First-principles data

r²SCAN+rVV10 gives K2CoSe2 (Ibam) (remark: without LO-TO splitting) a top zone-centre optical mode of 240 cm⁻¹.
PET-OMat-S (machine-learned potential) predicts that Ta2Mo3 (R-3m) (on the lattice of V2Mo3) (remark: without LO-TO splitting) has a top zone-centre optical mode of 287 cm⁻¹.
LDA gives CaZnSn (P63mc) (at 1.5 GPa) (remark: without LO-TO splitting) a top zone-centre optical mode of 241 cm⁻¹.
SOGGA predicts that NbZr2 (P6/mmm) (remark: without LO-TO splitting) has a top zone-centre optical mode of 178 cm⁻¹.
LDA gives ordered In0.5Ga0.5Se (R3m) (remark: without LO-TO splitting) a top zone-centre optical mode of 198 cm⁻¹.
MACE-MPA-0 (machine-learned potential) gives CaSn2Te3 (P-3m1) (remark: without LO-TO splitting) a top zone-centre optical mode of 179 cm⁻¹.
r²SCAN gives LaAuZnSb2 (P3m1) (remark: without LO-TO splitting) a top zone-centre optical mode of 176 cm⁻¹.
SevenNet-0 (machine-learned potential) gives V2CGa (R-3m) (remark: without LO-TO splitting) a top zone-centre optical mode of 506 cm⁻¹.
PBEsol+D4 gives K2CaH3F (Immm) (+1% biaxial strain in the (001) plane) (remark: without LO-TO splitting) a top zone-centre optical mode of 1242 cm⁻¹.
PBEsol predicts that Cd2Ta2O7 (Fd-3m) (remark: without LO-TO splitting) has a top zone-centre optical mode of 908 cm⁻¹.
PET-OMat-S (machine-learned potential) predicts that TiW6Al (R-3m) (remark: without LO-TO splitting) has a top zone-centre optical mode of 308 cm⁻¹.
rVV10 predicts that NiAu2F8 (C2/m) (remark: without LO-TO splitting) has a top zone-centre optical mode of 556 cm⁻¹.